First-principles data

[r²SCAN, for the best-conducting or the mean polarisation] Sr2PtAs in Fm-3m: lowest plasmon energy (best-conducting or mean polarization) = 1.67 eV
[r²SCAN, for the best-conducting or the mean polarisation] trigonal Pd3CuAl6 in P-3m1, no. 164: lowest plasmon energy (best-conducting or mean polarization) = 16.62 eV
[r²SCAN+rVV10, for the best-conducting or the mean polarisation] rhombohedral NaCu2S2 in R-3m, no. 166: lowest plasmon energy (best-conducting or mean polarization) = 1.96 eV
[r²SCAN, for the best-conducting or the mean polarisation] hexagonal AcAu2 in P6/mmm, no. 191: lowest plasmon energy (best-conducting or mean polarization) = 3.03 eV
[PBE, for the best-conducting or the mean polarisation] LuY2C6 in I4/mmm, wavelength: 633, thickness: 10: lowest plasmon energy (best-conducting or mean polarization) = 3.15 eV
[r²SCAN, for the best-conducting or the mean polarisation] orthorhombic BaMg2CoH8 in Pmmm, no. 47, wavelength: 633, thickness: 10: lowest plasmon energy (best-conducting or mean polarization) = 1.93 eV
[r²SCAN, for the best-conducting or the mean polarisation] tetragonal BiO2 in P42/mnm, no. 136: lowest plasmon energy (best-conducting or mean polarization) = 1.54 eV
[r²SCAN, for the best-conducting or the mean polarisation] monoclinic KNaCu4S4 in P2/m, no. 10: lowest plasmon energy (best-conducting or mean polarization) = 2.02 eV